{"compound": "Tb2Rh3Sn5", "space_group": "Cmc21", "method": "DFT (r2SCAN)", "plasma energy [eV]": 3.19, "vF,rms [×10⁵ m/s]": 4.49, "ρλ [×10⁻¹⁶ Ω m²]": 23.2, "ωp,min [eV]": 1.45, "largest intraband plasma frequency [eV]": 4.81, "resistivity × MFP along the best axis [×10⁻¹⁶ Ω m²]": 10.8}
{"compound": "Yb2Pd2In", "space_group": "P4/mbm", "method": "DFT (r2SCAN)", "λ_dip (reflectance) [nm]": 410, "reflectance at the dip [%]": 44}
{"compound": "2H-LaBr2", "space_group": "P63/mmc", "method": "r2SCAN+rVV10", "total magnetic moment per atom [μB per atom]": 0.00}
{"compound": "Ba2MgAsP", "space_group": "Cmc21", "method": "hybrid DFT (HSE06)", "calculated bandgap energy [eV]": 1.59}
{"compound": "CaCoIr2Ga4", "space_group": "R-3m", "method": "DFT (r2SCAN)", "number of 3d electrons per cobalt atom in filled states": 7.9, "occupied Co 3d band centre relative to EF [eV]": -2.11, "number of 5d electrons per iridium atom in filled states": 8.1, "occupied Ir 5d band centre relative to EF [eV]": -2.97, "number of 4s electrons per gallium atom in filled states": 1.2, "occupied Ga 4s band centre relative to EF [eV]": -7.17}
{"compound": "PdPtAgZn", "space_group": "P4mm", "method": "DFT (r2SCAN)", "interband contribution to ε2 at 0.5 eV": 16, "interband contribution to ε2 at 0.75 eV": 12, "interband contribution to ε2 at 1 eV": 13, "interband contribution to ε2 at 1.25 eV": 12, "interband contribution to ε2 at 1.5 eV": 15, "interband contribution to ε2 at 2 eV": 15}
{"compound": "RuPt2AgCu4", "space_group": "R-3m", "system": "+1.5% biaxial strain in the (11-20) plane, other dimensions held", "method": "DFT (PBEsol)", "remark": "doubtful", "E(ε) − E(0) [meV/atom]": 7.313}
{"compound": "BaPuTi2O6", "space_group": "P4/mmm", "method": "r2SCAN+U", "reflectance at 450 nm [%]": 14, "reflectance at 550 nm [%]": 13, "reflectance at 633 nm [%]": 11, "reflectance at 650 nm [%]": 10}
{"compound": "Al(111)/Cs2S3(010) interface, coincidence cell 4", "method": "r2SCAN+rVV10", "d_min (film–substrate) [angstrom]": 2.38, "interface dipole Δ [eV]": 2.01}
{"compound": "Zn4In2O7", "space_group": "P63/mmc", "method": "r2SCAN shifted to the HSE06 gap", "n(0)": 1.98, "ion-clamped dielectric constant": 3.92, "index of refraction at 589 nm": 2.11, "optical birefringence (λ → ∞)": 0.021, "birefringence at 589 nm": 0.027, "threshold energy for direct absorption of 1 per micrometer [eV]": 2.33}
{"compound": "Sr4Al6O12Te sodalite", "method": "hybrid DFT (HSE06)", "lowest ω_opt(Γ) (< 0 if imaginary) [cm-1]": 63.05}
{"compound": "KCu3Se2", "space_group": "C2/m", "system": "electrons", "method": "r2SCAN+SOC", "remark": "The undoped crystal's own electrons and holes change the coefficient by 10 μV/K or more up to 10¹⁸ per cm³ at 600 K and up to 10¹⁹ at 900 K, and the second set's often at heavier doping and lower temperature too. Those values hang on the gap, and on giving electrons and holes the same relaxation time. r2SCAN usually makes a gap too narrow. HSE06 gives these bands a gap of 1.02 eV", "Seebeck coefficient α for a doping density of 1e+18/cm³ at room temperature [μV/K]": -289, "Seebeck coefficient α for a doping density of 1e+19/cm³ at room temperature [μV/K]": -123, "Seebeck coefficient α for a doping density of 1e+20/cm³ at room temperature [μV/K]": -41}